Calculated properties

Q: What does isotropic Eliashberg theory in r2SCAN give for rhombohedral InMg16Sr2 (space group R3m)?
A: The Tc from the isotropic Eliashberg equations using r2SCAN with any SOC correction applied is 0.0 K.